WC run on Ca1 Sn1 Zn1 (C2/m, #12) finished: cell volume V = 278.5 Å³, number of atoms in the cell = 12
r²SCAN run on Ag3 Pd1 Sr2 (Cm, #8) finished: cell volume V (Z = 2) = 294.6 Å³, volume per atom = 24.55 Å³
r²SCAN run on Ga2 S2 Se1 (Cc, #9) finished: cell volume V (Z = 4) = 459.6 Å³, volume per atom = 22.98 Å³
r2SCAN+U run on B1 Ni1 O4 Y1 (P-3m1, #164) finished: cell volume V = 138.7 Å³, number of atoms in the cell = 14, volume per atom = 9.910 Å³
SCAN+rVV10 run on Cr2FeAl (Pmmm) (remark: doubtful) finished: cell volume V = 49.84 Å³, number of atoms in the cell = 4, volume per atom = 12.46 Å³
r²SCAN run on Fe2P2O7 (iron(II) pyrophosphate) (P-1, #2) finished: cell volume V (Z = 1) = 122.9 Å³
r²SCAN run on Mg2 N3 Ta1 (C2/c, #15) finished: cell volume V = 294.0 Å³, number of atoms in the cell = 24
GGA-PBEsol run on Cu2HgSnTeSe3 (Cm) finished: cell volume V (Z = 2) = 406.5 Å³
MACE-MPA-0 (machine-learned potential) run on Co1 Ir2 Ni1 Y2 (C2/m, #12) finished: cell volume V (Z = 2) = 202.7 Å³
r²SCAN run on Mn1 O4 Os1 (P2_1/c, #14) finished: cell volume V = 120.7 Å³, number of formula units Z = 2
GGA-PBEsol run on Fe1 Hf1 Mn1 Si2 (I-4m2, #119) finished: cell volume V (10 atoms) = 135.6 Å³, volume per atom = 13.56 Å³
SevenNet-l3i5 (machine-learned potential) run on Bi2 Ca1 Cd1 N2 Sr4 (P4/mmm, #123) finished: cell volume V (Z = 1) = 270.9 Å³
LAK run on TaCl4 (tantalum tetrachloride) (C2/m, #12) finished: cell volume V = 498.2 Å³, number of atoms in the cell = 20, volume per atom = 24.91 Å³
PET-OMat-S (machine-learned potential) run on Ti3Ge (Cmcm) finished: cell volume V (16 atoms) = 257.4 Å³, volume per atom = 16.09 Å³
r²SCAN run on Ge1 Ni1 Ta1 (Pnma, #62) finished: cell volume V = 167.6 Å³, number of atoms in the cell = 12
PET-OMAD-S (machine-learned potential) run on Hf3 Sn2 Zr1 (P-4m2, #115) finished: cell volume V = 131.9 Å³, number of formula units Z = 1
GGA-PBEsol run on Al4 Bi1 Sb3 (Pmm2, #25) finished: cell volume V (8 atoms) = 239.7 Å³
PET-MAD-S 1.6 (machine-learned potential) run on Cu1 I1 O2 Sr2 (R-3m, #166) finished: cell volume V (hexagonal axes) = 429.6 Å³, number of atoms in the cell = 18
r²SCAN run on Au2 Pd5 Ta1 (I4/mmm, #139) finished: cell volume V (Z = 2) = 252.0 Å³
HSE run on Al1 Cu2 S4 Tl1 (I-4, #82) finished: cell volume V (Z = 2) = 326.2 Å³
MACE-MPA-0 (machine-learned potential) run on CoSn4 (Ccce) finished: cell volume V (20 atoms) = 452.5 Å³
r2SCAN+rVV10 run on I12 Li1 Ru1 Sc6 (R-3, #148) finished: cell volume V (hexagonal axes) = 1942 Å³, number of atoms in the cell = 60
GGA-PBEsol run on SnGe3O8 (Cmmm) finished: cell volume V = 242.4 Å³, number of atoms in the cell = 24
r²SCAN run on Cu3 Li4 Mn3 O16 Sb2 (Cm, #8) finished: cell volume V = 567.3 Å³, number of formula units Z = 2
r²SCAN run on fluorite-type PtSn2 (Fm-3m) finished: cell volume V = 272.2 Å³, number of atoms in the cell = 12
SCAN run on Al1 In1 O6 Sc2 (P-6m2, #187) finished: cell volume V = 116.8 Å³, number of formula units Z = 1
r²SCAN run on Ga1 O1 Y3 (Cmcm, #63) finished: cell volume V = 421.4 Å³, number of formula units Z = 4
GGA-PBEsol run on CaMoO4 (calcium molybdate) (P4/nbm, #125) finished: cell volume V = 151.3 Å³, number of formula units Z = 2
r²SCAN run on Rh1 Si1 Ti1 (Pnma, #62) finished: cell volume V = 172.0 Å³, number of formula units Z = 4
r2SCAN+rVV10 run on Sn2Te3 (Pnma) finished: cell volume V = 656.6 Å³, number of formula units Z = 4
r²SCAN run on Ir1 Ni2 Pt1 (R-3m, #166) finished: cell volume V (hexagonal axes) = 312.7 Å³, number of atoms in the cell = 24, volume per atom = 13.03 Å³
GFN1-xTB (tight binding) run on Al1 Ga1 P2 (P3m1, #156) finished: cell volume V = 87.72 Å³, number of atoms in the cell = 4, volume per atom = 21.93 Å³